DFT results

N-type conduction in Bi4TeS5 in C2/m was studied in HSE06 + spin-orbit coupling, where its peak relaxation-time-normalized power factor at 300 K equals 12 ×10¹⁰ W/(m K² s), its peak relaxation-time-normalized power factor at 600 K equals 24 ×10¹⁰ W/(m K² s) and its peak relaxation-time-normalized power factor at 900 K equals 35 ×10¹⁰ W/(m K² s).
Within DFT (r2SCAN), TaVW6 in P4/mmm is found to have a cell volume per atom of 16 Å3/atom.
Sc2Te3 in P-1 was studied in r2SCAN+rVV10, where its average electron effective mass equals 0.73 mₑ.
Within DFT (r2SCAN), LaNb3O9 in P21/m is found to have a m_e* (DOS) of 1.7 mₑ, an effective conduction band density of states (300 K) of 5.7e+19 per cm³, an energy of the next conduction band above the lowest one of 0.05 eV, an effective mass (holes) of 6.1 mₑ, a density-of-states mass m_d* for holes of 16 mₑ and a valence band effective density of states N_v at 300 K of 1.6e+21 per cm³.
ScNi4B4 in P42/nmc was studied in DFT (r2SCAN), where its average atomic basin volume of scandium from Bader analysis equals 9.9 Å³, its average atomic basin volume of nickel from Bader analysis equals 10.4 Å³ and its average atomic basin volume of boron from Bader analysis equals 8.2 Å³.
C7H5F2NO in P21 was studied in r2SCAN+rVV10, where its elastic stiffness C46 equals 3.3 GPa.
Cd4TeS3 in R3m (temperature: 300 K) was studied in r2SCAN+rVV10, where its κ_L ∥ a (within one 100 nm grain) equals 3.0 W m-1 K-1, its b-axis κ_ph within one 100 nm crystallite equals 3.0 W m-1 K-1 and its phonon thermal conductivity in the c direction inside one 100 nm grain equals 1.4 W m-1 K-1.
GaAgTe4 in P2/m (at 1 GPa) was studied in DFT (PBEsol), where its wavenumber of the lowest-lying optical phonon at the Brillouin zone centre (negative if imaginary) equals 52.28 cm⁻¹.
Within DFT (r2SCAN), Ca3Cu4Si2 in C2/m is found to have an elastic shear modulus of 26.9 GPa, a Young modulus of 70.0 GPa, a Poisson's ratio of 0.30, a crystal density of 4.08 g/cm³, a modulus of hydrostatic compression of 57.5 GPa and an elastic anisotropy (universal index) of 1.2.
Within DFT (r2SCAN), Pd6Zn5 in Immm is found to have a real part of the dielectric constant at a wavelength of 633 nm of -6.5 and an ε_2 at 633 nm of 16.
Within DFT (r2SCAN), SiSn in P3m1 ((0001)-plane biaxial strain: -0.75%) is found to have a hole effective mass (harmonic mean over directions) of 0.135 mₑ, a strain-induced change in total energy of 1.493 meV atom⁻¹ and a mean biaxial stress (tension positive) of -1.177 GPa.
LaAg40Sb7S32 in Cm was studied in r2SCANh, where its computed band gap including spin-orbit coupling equals 1.48 eV, its crystal density equals 6.14 g/cm³ and its energy relative to competing phases equals 21 meV atom⁻¹.
Ni3AgSb2Bi in Cm (uniaxially strained by -0.75% along [001]) was studied in DFT-LDA, where its density of electronic states g(E) within roughly 0.2 eV on either side of the Fermi level equals 0.445 states/eV per atom.
Within DFT (r2SCAN), Ca3Co4As4 in I-43m is found to have a mean atoms-in-molecules (AIM) charge on Ca of 1.37 e, a mean atoms-in-molecules (AIM) charge on Co of -0.04 e and a mean atoms-in-molecules (AIM) charge on As of -0.99 e.
Within r2SCAN+U, Nd2Mo2O7 in I41/a is found to have a nearest-neighbour Mo–O distance of 2.02 Å and a nearest-neighbour Nd–O distance of 2.28 Å.
Within DFT (PBEsol), BaLaNO(11-20) surface in R3m (7.5 Å thick layer) is found to have a surface EA of 1.2 eV.
Within DFT (r2SCAN), Ba4InNbO8 in Cmmm is found to have a Ba 5p electron count per atom (filled states) of 5.9, a Ba 5p-band center vs. VBM (occupied states) of -10.72 eV, an In 5s electron count per atom (filled states) of 0.6, an In 5s-band center vs. VBM (occupied states) of -4.94 eV, an In 5p electron count per atom (filled states) of 0.7 and an In 5p-band center vs. VBM (occupied states) of -3.03 eV.
Within r2SCAN+U+rVV10, Cu5RhBr12 in C2/m is found to have a mean atoms-in-molecules (AIM) charge on Cu of 0.77 e, a mean atoms-in-molecules (AIM) charge on Rh of 0.72 e and a mean atoms-in-molecules (AIM) charge on Br of -0.38 e.
Rb2USCl5 in I4mm was studied in r2SCAN+U, where its mean atoms-in-molecules (AIM) charge on Rb equals 0.89 e, its mean atoms-in-molecules (AIM) charge on U equals 2.38 e, its mean atoms-in-molecules (AIM) charge on S equals -0.87 e and its mean atoms-in-molecules (AIM) charge on Cl equals -0.66 e.
Sm2GeO5 in Pnma was studied in DFT (r2SCAN), where its bulk modulus B_0 equals 146 GPa.
Within PET-OMat-S+D3(BJ) (machine-learned potential), TeSe2 in C2 (uniaxially strained by -1% along [010]) (remark: doubtful: it relaxed to a cell whose proportions differ from the given one's by over 8%) is found to have a wavenumber of the lowest-lying optical phonon at the Brillouin zone centre (negative if imaginary) of 76.96 cm⁻¹.
Within r2SCAN + spin-orbit coupling, CaTa2O6 in Pm-3 is found to have a valence-band spin splitting of 0.00 meV, a spin-splitting coefficient α_VB of 0.00 eV Å, a conduction-band spin splitting of 0.00 meV and a CB spin-splitting coefficient α of 0.00 eV Å.
Within r2SCAN+U, NaCoMnCl6 in C2/c is found to have a magnetic moment at the Mn site of 3.81 μB.
119Sn Mössbauer spectroscopy of Ta12Sn3As in Pmmm was studied in DFT (r2SCAN), where its mean IS (vs. CaSnO3 or SnO2) equals 1.25 mm/s.